| formula | symmetry | theory | result |
|---|---|---|---|
| SnGe3 | P-4m2 | GFN1-xTB (tight binding) | cell volume (4 atoms) 104.3 Å³ |
| ScAlO3 perovskite | Pnma | PBEsol | cell volume (Z = 4) 185.5 Å³ |
| Mn₃FeIr₆ | No. 51 | r²SCAN | cell volume (20 atoms) 273.8 Å³; volume per atom 13.69 Å³ |
| YRh₂B | No. 180 | r²SCAN | cell volume (12 atoms) 184.9 Å³ |